According to r2SCAN, inverse perovskite Sc3InN has a single-axis rms displacement u_rms (Sc, 0 K) of 0.043 Å, a single-axis rms displacement u_rms (In, 0 K) of 0.036 Å and a single-axis rms displacement u_rms (N, 0 K) of 0.054 Å.
According to r2SCAN, Li2AgSbS4 in I-4 has a single-axis rms displacement u_rms (Li, 0 K) of 0.097 Å, a single-axis rms displacement u_rms (Ag, 0 K) of 0.056 Å, a single-axis rms displacement u_rms (Sb, 0 K) of 0.040 Å and a single-axis rms displacement u_rms (S, 0 K) of 0.058 Å.
According to r2SCAN+rVV10, Mg2GeI6 in P-31m has a single-axis rms displacement u_rms (Mg, 0 K) of 0.067 Å, a single-axis rms displacement u_rms (Ge, 0 K) of 0.052 Å and a single-axis rms displacement u_rms (I, 0 K) of 0.045 Å.
According to r2SCAN, K6MgO4 in P6_3mc has a single-axis rms displacement u_rms (K, 0 K) of 0.060 Å, a single-axis rms displacement u_rms (Mg, 0 K) of 0.052 Å and a single-axis rms displacement u_rms (O, 0 K) of 0.067 Å.
According to r2SCAN, Ti2Ni2Sn in P4_2/mnm has a single-axis rms displacement u_rms (Ti, 0 K) of 0.044 Å, a single-axis rms displacement u_rms (Ni, 0 K) of 0.041 Å and a single-axis rms displacement u_rms (Sn, 0 K) of 0.034 Å.
According to r2SCAN, rhombohedral neodymium aluminum borate has a single-axis rms displacement u_rms (Nd, 0 K) of 0.033 Å, a single-axis rms displacement u_rms (Al, 0 K) of 0.043 Å, a single-axis rms displacement u_rms (B, 0 K) of 0.049 Å and a single-axis rms displacement u_rms (O, 0 K) of 0.052 Å.
At the r2SCAN+rVV10 level, TaNiS5 in Cmcm shows a single-axis rms displacement u_rms (Ni, 0 K) of 0.040 Å, a single-axis rms displacement u_rms (Ta, 0 K) of 0.030 Å and a single-axis rms displacement u_rms (S, 0 K) of 0.050 Å.
According to r2SCAN, Ga2AlN3 in Imm2 has a single-axis rms displacement u_rms (Ga, 0 K) of 0.035 Å, a single-axis rms displacement u_rms (Al, 0 K) of 0.042 Å and a single-axis rms displacement u_rms (N, 0 K) of 0.048 Å.